DFT results

| formula | symmetry | functional | E_mix (ref. FeN2 and FeS2, both Pnnm) [meV atom⁻¹] | Hill-averaged Poisson ratio | longitudinal sound speed in the polycrystalline material [km s⁻¹] | aggregate shear-wave velocity VS [km s⁻¹] | Debye temperature (elastic) [K] |
|---|---|---|---|---|---|---|---|
| Fe2S3N | Pm, #6 | r2SCAN | 200.4 | 0.193 | 8.072 | 4.978 | 712.1 |